[PET-MAD, harmonic, on a structure that the potential relaxed and DFT didn't] Al2PdBaO5 (space group Cmcm): MLIP ratio of the top to the bottom of the first phonon gap (1 if gapless) = 1.15, MLIP zero-point energy E_ZPE = 73.2 meV per atom, vibrational contribution to the entropy at T = 298 K (ML potential) = 171.9 J/(mol K)